First-principles data

Ta2Rh5Pt (space group Pbam) by r2SCAN -> average imaginary part of the interband relative permittivity (800–2500 nm) 27
Zr4Pt2In5 (space group P2/m) by r2SCAN -> average imaginary part of the interband relative permittivity (800–2500 nm) 37
La2Pd4AuSb3 (space group P-4m2) by r2SCAN -> average imaginary part of the interband relative permittivity (800–2500 nm) 28
La2HfPt3Ge4 (space group P-4m2) by r2SCAN -> average imaginary part of the interband relative permittivity (800–2500 nm) 24
Sr2NiNbO6 (space group I4/m) by r²SCAN+U -> average imaginary part of the interband relative permittivity (800–2500 nm) 4.0
ThRh2Ge2 (space group I4/mmm) by r2SCAN -> average imaginary part of the interband relative permittivity (800–2500 nm) 29
Er3Cu4Sn4 (space group C2/m) by r2SCAN -> average imaginary part of the interband relative permittivity (800–2500 nm) 21
Ca2Pd6Bi (space group C2/m) by r2SCAN -> average imaginary part of the interband relative permittivity (800–2500 nm) 37
Rh6Ga5Si (space group Immm) by r2SCAN -> average imaginary part of the interband relative permittivity (800–2500 nm) 17
CaCuAl6 (space group P4/mmm) by r2SCAN -> average imaginary part of the interband relative permittivity (800–2500 nm) 33
TiMnB4 (space group P6/mmm) by r2SCAN -> average imaginary part of the interband relative permittivity (800–2500 nm) 39
HfTi5Mn4 (space group P4/mmm) by r2SCAN -> average imaginary part of the interband relative permittivity (800–2500 nm) 40
HfPdAs (space group I4/mmm) by r2SCAN -> average imaginary part of the interband relative permittivity (800–2500 nm) 27
CaLaSn2 (space group Amm2) by r2SCAN -> average imaginary part of the interband relative permittivity (800–2500 nm) 19
MoZn (space group P21/m) by r2SCAN -> average imaginary part of the interband relative permittivity (800–2500 nm) 37
HfTaMo (space group Imma) by r2SCAN -> average imaginary part of the interband relative permittivity (800–2500 nm) 41
TiV2Co9 (space group P4/mmm) by r2SCAN -> average imaginary part of the interband relative permittivity (800–2500 nm) 40
EuGa4 (space group I4/mmm) by r2SCAN -> average imaginary part of the interband relative permittivity (800–2500 nm) 36
Hf2Zn2In (space group P4/mbm) by r2SCAN -> average imaginary part of the interband relative permittivity (800–2500 nm) 36
La3Rh4Ge4 (space group Immm) by r2SCAN -> average imaginary part of the interband relative permittivity (800–2500 nm) 38
TaPd2Pt5 (space group I4/mmm) by r2SCAN -> average imaginary part of the interband relative permittivity (800–2500 nm) 66
ZrPtGa (space group P-62c) by r2SCAN -> average imaginary part of the interband relative permittivity (800–2500 nm) 24
Sc4NiGe3 (space group Pmm2) by r2SCAN -> average imaginary part of the interband relative permittivity (800–2500 nm) 34
La2Mg3Co2Al (space group Cm) by r2SCAN -> average imaginary part of the interband relative permittivity (800–2500 nm) 28
Sc2RhAl (space group P4/mmm) by r2SCAN -> average imaginary part of the interband relative permittivity (800–2500 nm) 27
Ti2Rh5Pt (space group Pbam) by r2SCAN -> average imaginary part of the interband relative permittivity (800–2500 nm) 37
Au5In2 (space group C2/m) by r2SCAN -> average imaginary part of the interband relative permittivity (800–2500 nm) 52
Zr6IrC4 (space group Cmcm) by r2SCAN -> average imaginary part of the interband relative permittivity (800–2500 nm) 40
Sc3ZrPt12 (space group P4/mmm) by r2SCAN -> average imaginary part of the interband relative permittivity (800–2500 nm) 20
Ba3Ga2Al3 (space group P63/mmc) by r2SCAN -> average imaginary part of the interband relative permittivity (800–2500 nm) 26
MgRu3B4 (space group Cmcm) by r2SCAN -> average imaginary part of the interband relative permittivity (800–2500 nm) 15
Ta2CSeS (space group P3m1) by r²SCAN+rVV10 -> average imaginary part of the interband relative permittivity (800–2500 nm) 24